Simulation summary

formula	symmetry	theory	average volume of scandium atoms by Bader partitioning [Å3]	average volume of zirconium atoms by Bader partitioning [Å3]	average volume of titanium atoms by Bader partitioning [Å3]
ScZr14Ti	Amm2	r²SCAN	13.5	23.8	22.5